Calculated properties

DFT (r2SCAN) gives Zr₆IrSe₂ [P-62m, #189] an elastic constant (C11) of 210 GPa, an elastic constant (C12) of 89.6 GPa, an elastic constant (C13) of 93.3 GPa, an elastic constant (C33) of 209 GPa and an elastic constant (C44) of 75.9 GPa. r²SCAN+rVV10 gives Ba₄HfAs₄ [P4₂/nmc, #137] an elastic constant (C11) of 60.1 GPa, an elastic constant (C12) of 35.2 GPa, an elastic constant (C13) of 29.6 GPa, an elastic constant (C33) of 56.7 GPa, an elastic constant (C44) of 15.9 GPa and an elastic constant (C66) of 30.2 GPa. r²SCAN+rVV10 gives Cu2WSe4 [I-42m] an elastic constant (C11) of 96.9 GPa, an elastic constant (C12) of 14.8 GPa, an elastic constant (C13) of 12.4 GPa, an elastic constant (C33) of 30.0 GPa, an elastic constant (C44) of 12.6 GPa and an elastic constant (C66) of 23.0 GPa. DFT (r2SCAN) gives La₅Al₂As [I4/mcm, #140] an elastic constant (C11) of 88.4 GPa, an elastic constant (C12) of 23.7 GPa, an elastic constant (C13) of 38.4 GPa, an elastic constant (C33) of 63.7 GPa, an elastic constant (C44) of 27.3 GPa and an elastic constant (C66) of 28.0 GPa. r²SCAN+rVV10 gives BiAsO₃ [P2₁/m, #11] an elastic constant (C46) of -4.1 GPa. r²SCAN+rVV10 and r²SCAN predicts that BaHgSe₂ [Pmc2₁, #26] has an elastic constant (C11) of 64.4 GPa, an elastic constant (C12) of 26.3 GPa, an elastic constant (C13) of 23.1 GPa, an elastic constant (C22) of 55.1 GPa, an elastic constant (C23) of 29.9 GPa and an elastic constant (C33) of 56.7 GPa. DFT (r2SCAN) gives Dy₁₂Re₅C₁₅ [P-62m, #189] an elastic constant (C11) of 279 GPa, an elastic constant (C12) of 95.1 GPa, an elastic constant (C13) of 56.5 GPa, an elastic constant (C33) of 278 GPa and an elastic constant (C44) of 50.6 GPa. DFT (r2SCAN) gives BaAg₂In₆ [P4/mmm, #123] an elastic constant (C11) of 64.0 GPa, an elastic constant (C12) of 33.6 GPa, an elastic constant (C13) of 41.1 GPa, an elastic constant (C33) of 59.7 GPa, an elastic constant (C44) of 24.2 GPa and an elastic constant (C66) of 7.2 GPa. DFT (r2SCAN) predicts that Y₂Ru₄IrB₄ [Fmmm, #69] has an elastic constant (C44) of 78.0 GPa, an elastic constant (C55) of 98.9 GPa and an elastic constant (C66) of 80.0 GPa. DFT (r2SCAN) predicts that Ti3Pt4Bi2Sb2 [I-42m] has an elastic constant (C11) of 172 GPa, an elastic constant (C12) of 104 GPa, an elastic constant (C13) of 100 GPa, an elastic constant (C33) of 166 GPa, an elastic constant (C44) of 51.6 GPa and an elastic constant (C66) of 59.0 GPa. DFT (r2SCAN) gives Mg₂RhAu₄ [I4/mmm, #139] an elastic constant (C11) of 224 GPa, an elastic constant (C12) of 68.7 GPa, an elastic constant (C13) of 91.9 GPa, an elastic constant (C33) of 150 GPa, an elastic constant (C44) of 59.2 GPa and an elastic constant (C66) of 33.1 GPa. DFT (r2SCAN) predicts that Sr5Al [P4/mmm] has an elastic constant (C11) of 36.3 GPa, an elastic constant (C12) of 0.5 GPa, an elastic constant (C13) of 8.8 GPa, an elastic constant (C33) of 33.3 GPa, an elastic constant (C44) of 13.1 GPa and an elastic constant (C66) of 7.4 GPa. DFT (r2SCAN) predicts that Ni₂Rh₂IrPt₂ [C2/m, #12] has an elastic constant (C44) of 142 GPa, an elastic constant (C55) of 94.0 GPa, an elastic constant (C66) of 141 GPa, an elastic constant (C15) of -38.9 GPa, an elastic constant (C25) of -7.8 GPa and an elastic constant (C35) of 10.1 GPa. DFT (r2SCAN) predicts that LaPdAg₄ [F-43m, #216] has an elastic constant (C11) of 130 GPa, an elastic constant (C12) of 75.3 GPa and an elastic constant (C44) of 27.0 GPa. DFT (r2SCAN) gives LaZnAsO [R-3m] an elastic constant (C11) of 165 GPa, an elastic constant (C12) of 60.4 GPa, an elastic constant (C13) of 49.8 GPa, an elastic constant (C33) of 161 GPa, an elastic constant (C44) of 39.7 GPa and an elastic constant (C14) of 3.2 GPa. DFT (r2SCAN) gives TaWCr₄ [F-43m, #216] an elastic constant (C11) of 344 GPa, an elastic constant (C12) of 242 GPa and an elastic constant (C44) of 101 GPa. DFT (r2SCAN) predicts that Sr3RuO6 [R-3] has an elastic constant (C11) of 155 GPa, an elastic constant (C12) of 75.2 GPa, an elastic constant (C13) of 77.7 GPa, an elastic constant (C33) of 121 GPa, an elastic constant (C44) of 26.7 GPa and an elastic constant (C14) of 2.5 GPa. DFT (r2SCAN) gives Co₂Ni₆Rh [C2/m, #12] an elastic constant (C44) of 161 GPa, an elastic constant (C55) of 87.9 GPa, an elastic constant (C66) of 147 GPa, an elastic constant (C15) of 27.5 GPa, an elastic constant (C25) of 21.4 GPa and an elastic constant (C35) of -36.4 GPa. DFT (r2SCAN) predicts that Y₂MgAu₄Al₃ [P-4m2, #115] has an elastic constant (C11) of 139 GPa, an elastic constant (C12) of 70.2 GPa, an elastic constant (C13) of 88.1 GPa, an elastic constant (C33) of 143 GPa, an elastic constant (C44) of 31.2 GPa and an elastic constant (C66) of 31.1 GPa. DFT (r2SCAN) predicts that Ag₅SeF₂ [Cm, #8] has an elastic constant (C44) of 15.6 GPa, an elastic constant (C55) of 8.9 GPa, an elastic constant (C66) of 15.9 GPa, an elastic constant (C15) of -4.0 GPa, an elastic constant (C25) of -0.2 GPa and an elastic constant (C35) of -9.0 GPa. DFT (r2SCAN) predicts that Li₂PtH₂ [Immm, #71] has an elastic constant (C44) of 37.5 GPa, an elastic constant (C55) of 31.5 GPa and an elastic constant (C66) of 39.2 GPa. DFT (r2SCAN) gives Sc3VRu4 [P4/mmm] an elastic constant (C11) of 334 GPa, an elastic constant (C12) of 103 GPa, an elastic constant (C13) of 103 GPa, an elastic constant (C33) of 301 GPa, an elastic constant (C44) of 62.7 GPa and an elastic constant (C66) of 60.3 GPa. DFT (r2SCAN) predicts that Sr₂AgZn [P2₁/m, #11] has an elastic constant (C11) of 37.4 GPa, an elastic constant (C12) of 22.1 GPa, an elastic constant (C13) of 18.2 GPa, an elastic constant (C22) of 47.2 GPa, an elastic constant (C23) of 23.3 GPa and an elastic constant (C33) of 39.9 GPa. DFT (r2SCAN) gives CaNi₂Si₂ [I4/mmm, #139] an elastic constant (C11) of 210 GPa, an elastic constant (C12) of 50.4 GPa, an elastic constant (C13) of 81.0 GPa, an elastic constant (C33) of 180 GPa, an elastic constant (C44) of 72.3 GPa and an elastic constant (C66) of 47.3 GPa.